Computed values

We ran r2SCAN+U on a neutral O vacancy in CaV4O9 (P4/n) (site 8g at 0.0 0.32 0.56, O-rich) and found that its change of net moment is 2 μB. We ran r²SCAN on CuHf<sub>3</sub> (Pm-3n, #223) and found that its states at the Fermi level is 1.02 per eV per atom. We ran r2SCAN+rVV10 on CsCl4F (C2/m) and found that its nearest neighbours (Cl–Cl) is 2.07 Å, its nearest neighbours (Cl–F) is 2.22 Å and its nearest neighbours (Cs–F) is 2.89 Å. We ran r2SCAN+D3(BJ) on Hf<sub>2</sub>S<sub>5</sub>SeSn (P3m1, #156) (-3% biaxial strain in the (0001) plane) and found that its hole mass (harmonic mean over directions) is 0.306 m_e, its energy relative to the unstrained cell is 24.01 meV/atom and its mean in-plane stress, positive in tension is -5.779 GPa. We ran r2SCAN+SOC on GaAsSeS3 (P1) and found that its r2SCAN gap with the coupling is 1.59 eV. When the point defect Ti<sub>i</sub> in pyrochlore O<sub>7</sub>Ti<sub>2</sub>Tm<sub>2</sub> is calculated with r2SCAN with HSE06 band edges, the emission width at 300 K (hole capture at charge +3) is 0.65 eV. When IrO<sub>4</sub>W (I4<sub>1</sub>md, #109) is calculated with mBEEF, the volume is 11.0 Å³/atom. When Al<sub>2</sub>O<sub>5</sub>Si (Pnnm, #58) (at 4 GPa) is calculated with GGA-PBEsol, the onset of strong absorption (10 per μm) is 7.014 eV, the reflectance at 589 nm is 6.840 %, the refractive index at 589 nm is 1.708, the extinction coefficient at 589 nm is 0.000, the refractive index at 193 nm is 1.963 and the extinction coefficient at 193 nm is 0.086. Measurements on Al2O5Si (andalusite, Pnnm) at ambient pressure find a refractive index of 1.638 (single crystal, at 589 nm, mean of principal indices). When S vacancy in kermesite (Sb2OS2) (P-1) (site 2i at 0.49 0.31 0.2) is calculated with HSE (remark: further charges may be stable), the transition level above valence band (+2/0) is 1.16 eV and the transition level below conduction band (+2/0) is 0.80 eV. We ran r²SCAN on Bi<sub>2</sub>CmTiNbO<sub>9</sub> (P2<sub>1</sub>, #4) and found that its sizes of spin moments (with spin-orbit coupling, Cm) is 6.21 μB. When CsO<sub>12</sub>Te<sub>2</sub>V<sub>3</sub> (P6<sub>3</sub>, #173) is calculated with HSE, the calculated band gap is 4.13 eV. When conduction electrons in ordered Ba<sub>0.5</sub>Sr<sub>0.5</sub>O (P4/mmm, #123) is calculated with HSE06+SOC, the Seebeck coefficient at 600 K (doping 1e+18 per cm³) is -602 μV/K, the Seebeck coefficient at 600 K (doping 1e+19 per cm³) is -405 μV/K, the Seebeck coefficient at 600 K (doping 1e+20 per cm³) is -215 μV/K and the Seebeck coefficient at 600 K (doping 1e+21 per cm³) is -69 μV/K. When the point defect Zr<sub>Sc</sub> in O<sub>8</sub>ScTe<sub>2</sub>V (P2<sub>1</sub>/c, #14) (in the growth that favours it most) is calculated with r2SCAN+rVV10 with HSE06 band edges (remark: further charges may be stable), the formation energy with Fermi level in mid gap is -0.18 eV. When Ca4Mn3TiO10 (P1) is calculated with HSE, the sizes of the largest moments within atomic spheres (Mn) is 3.92 μB. We ran r²SCAN on double perovskite AlH<sub>6</sub>K<sub>2</sub>Li and found that its static dielectric constant is 9.0. We ran BEEF-vdW on NbSn4S8Se2 (P3m1) (+4.5% shear strain between [11-20] and [0001]) and found that its density of states within about 0.4 eV of the Fermi level is 0.168 states/eV per atom.